Computed values

| compound | theory | remark | result |
|---|---|---|---|
| Sb₂Te₃ (0001) deposited on Mg₂Si (111) | r2SCAN+rVV10 with HSE06 band edges | - | valence-band edge of Sb₂Te₃ above that of Mg₂Si -0.244 eV; conduction-band edge of Sb₂Te₃ above that of Mg₂Si -0.570 eV |
| ZrSe₂ (0001) deposited on CaWO₄ (112) | r2SCAN+rVV10 with HSE06 band edges | - | valence-band edge of ZrSe₂ above that of CaWO₄ 2.55 eV; conduction-band edge of ZrSe₂ above that of CaWO₄ -2.19 eV |
| Mg₂NF (001) deposited on ScF₃ (100) | r2SCAN+rVV10 with HSE06 band edges | - | valence-band edge of Mg₂NF above that of ScF₃ 6.24 eV; conduction-band edge of Mg₂NF above that of ScF₃ 1.12 eV |
| LaCuO₂ (011̄2) deposited on hexagonal CdSe (101̄0) | r2SCAN+rVV10 with HSE06 band edges | - | valence-band edge of LaCuO₂ above that of CdSe -0.179 eV; conduction-band edge of LaCuO₂ above that of CdSe 2.18 eV |
| SnO (001) deposited on BaWO₄ (001) | r2SCAN+rVV10 with HSE06 band edges | - | valence-band edge of SnO above that of BaWO₄ 3.90 eV; conduction-band edge of SnO above that of BaWO₄ -2.08 eV |
| SrWO₄ (112) deposited on La₂SiO₅ (100) | r2SCAN+rVV10 with HSE06 band edges | - | valence-band edge of SrWO₄ above that of La₂SiO₅ -0.587 eV; conduction-band edge of SrWO₄ above that of La₂SiO₅ -0.879 eV |
| BaH₂ (100) deposited on tetragonal BaTiO₃ (100) | r2SCAN+rVV10 with HSE06 band edges | - | valence-band edge of BaH₂ above that of BaTiO₃ 1.54 eV; conduction-band edge of BaH₂ above that of BaTiO₃ 2.14 eV |
| NaHoS₂ (0001) deposited on Ag₂BaSnSe₄ (001) | r2SCAN+rVV10 with HSE06 band edges | 4f levels left out | valence-band edge of NaHoS₂ above that of Ag₂BaSnSe₄ -0.742 eV; conduction-band edge of NaHoS₂ above that of Ag₂BaSnSe₄ 1.50 eV |
| BaZnF₄ (010) deposited on Sr₂Nb₂O₇ (010) | r2SCAN+rVV10 with HSE06 band edges | - | valence-band edge of BaZnF₄ above that of Sr₂Nb₂O₇ -1.63 eV; conduction-band edge of BaZnF₄ above that of Sr₂Nb₂O₇ 1.48 eV |
| InGaP₂ (100) [zincblende (110)] deposited on PbSe (100) | r2SCAN+rVV10 with HSE06 band edges | - | valence-band edge of InGaP₂ above that of PbSe -0.35 eV |
| CaF₂ (110) deposited on SrBi₂Ta₂O₉ (100) | r2SCAN+rVV10 with HSE06 band edges | - | valence-band edge of CaF₂ above that of SrBi₂Ta₂O₉ -2.53 eV; conduction-band edge of CaF₂ above that of SrBi₂Ta₂O₉ 3.23 eV |
| BiTaO₄ (010) deposited on GdScO₃ (110) | r2SCAN+rVV10 with HSE06 band edges | 4f levels left out | valence-band edge of BiTaO₄ above that of GdScO₃ 0.52 eV; conduction-band edge of BiTaO₄ above that of GdScO₃ -1.54 eV |
| F-43m GaAs(110) on Fm-3m AgBr(110), fit 2 | r2SCAN+rVV10 with HSE06 band edges | - | valence-band edge of GaAs above that of AgBr 1.17 eV; conduction-band edge of GaAs above that of AgBr 0.534 eV |
| R-3m GeSb2Te4(0001) on P21/m V2O5(001) | r2SCAN+rVV10 with HSE06 band edges | - | valence-band edge of GeSb₂Te₄ above that of V₂O₅ 2.48 eV |
| BaF₂ (111) deposited on SnS₂ (0001) | r2SCAN+rVV10 with HSE06 band edges | - | valence-band edge of BaF₂ above that of SnS₂ -1.99 eV; conduction-band edge of BaF₂ above that of SnS₂ 4.56 eV |
| SiB₃ (110) deposited on Ca₄P₂O (110) | r2SCAN+rVV10 with HSE06 band edges | - | valence-band edge of SiB₃ above that of Ca₄P₂O -0.49 eV; conduction-band edge of SiB₃ above that of Ca₄P₂O -0.34 eV |